{"compound": "monoclinic ZrO2", "system": "Cu_i migration, charge state +1", "method": "CCSD(T) embedded in RPA+", "remark": "this method missed its lab check", "E_mig (within the (1 0 0) plane) [eV]": 1.79}
{"compound": "AgB4O6F", "space_group": "C2, #5", "system": "Ag vacancy (V_Ag) diffusion, ion charge: 1, path: the easiest", "method": "HSE06 on a learned potential's paths", "barrier height for migration [eV]": 0.69}
{"compound": "chalcopyrite GaAlAs2", "space_group": "I-42d", "system": "Al migration by the interstitial mechanism, charge: 3, path: the easiest", "method": "HSE06 on a learned potential's paths", "barrier height for migration [eV]": 1.01}
{"compound": "3C-SiC", "system": "Ti_i migration, charge state +4", "method": "RPA+ on HSE06's orbitals", "remark": "this method missed its lab check", "migration energy Em for 3D transport [eV]": 3.64}
{"compound": "Ga3O3(PO4)", "space_group": "R3m, #160", "system": "Ga vacancy (V_Ga) diffusion, ion charge: 3, path: the easiest", "method": "r2SCAN on a learned potential's paths", "barrier height for migration [eV]": 0.72}
{"compound": "hexagonal La2O3", "system": "O vacancy (V_O) diffusion, charge state +2", "method": "RPA+ on r2SCAN's orbitals", "remark": "not checked against measurements", "Em (shortest jump, 2.89 Å) [eV]": 0.79}
{"compound": "β-Si3N4", "system": "H_i migration, charge state -1", "method": "RPA+ on r2SCAN's orbitals", "remark": "this method missed its lab check", "activation energy for migration along [0 0 1] [eV]": 0.62}
{"compound": "2H-AgCoO2", "space_group": "P63/mmc, #194", "system": "Ag vacancy (V_Ag) diffusion, ion charge: 1, path: the easiest", "method": "HSE06 on a learned potential's paths", "barrier height for migration [eV]": 0.64}